{"formula": "Ca2AuGa3", "sg": "Cm", "xc": "r²SCAN+SOC", "volume of the unit cell [Å³]": 252.4, "number of atoms in the cell": 12}